Simulation summary

melt-quenched amorphous silicon-nitrogen-hydrogen (62 at.% Si, 32 at.% N and 6 at.% H, density 2.383 g/cm³) by r2SCAN with HSE06's shift (remark: a learned potential made the glass; this method failed a lab check: refractive index) -> real part of the refractive index at 633 nm 3.190
ilmenite-type ZnSiO3 [R-3], electrons by r2SCAN+SOC -> (S²σ/τ)_max at T = 300 K 2.5 ×10¹⁰ W/(m K² s), (S²σ/τ)_max at T = 600 K 6.9 ×10¹⁰ W/(m K² s), (S²σ/τ)_max at T = 900 K 12 ×10¹⁰ W/(m K² s)
SrAs₂Sc₂O₇ [R32] by DFT (PBEsol) -> harmonic average of the effective mass of holes over crystal directions 2.081 m₀, Voigt–Reuss–Hill shear modulus 12.57 GPa, Young's modulus (Voigt–Reuss–Hill average) 34.75 GPa, C11 97.14 GPa, C12 60.46 GPa
C₁₂H₁₄MnN₄O₁₄ [P1̄] by PBEsol+DMFT -> largest lasting magnetic moment of any d shell in the paramagnetic regime 4.748 μB, max. instantaneous d moment 4.774 μB
Hf₄CuSnC₂ [P6̄m2] by DFT (r2SCAN) -> interband contribution to ε2 at 0.5 eV 53, interband contribution to ε2 at 0.75 eV 41, interband contribution to ε2 at 1 eV 38, interband contribution to ε2 at 1.25 eV 33, interband contribution to ε2 at 1.5 eV 19, interband contribution to ε2 at 2 eV 14
Nb₂PtPd [I4/mmm], at the lattice parameters of Nb₂PtNi by WC -> calculated band gap Eg 0.00 eV
ordered Ba₁.₅Ca₀.₅Pb [Ibam] by DFT (r2SCAN) -> average Bader volume of Ba 36.1 Å^3, average Bader volume of Ca 17.9 Å^3, average Bader volume of Pb 68.8 Å^3
Mn2V3O8 [C2/m] by r2SCAN+U and HSE06 -> frequency ω of the strongest infrared-active mode 533 cm^-1, integrated IR intensity (strongest peak) 3495 km/mol, summed IR intensity ΣI_IR 15429 km/mol, ωLO,max 817 cm^-1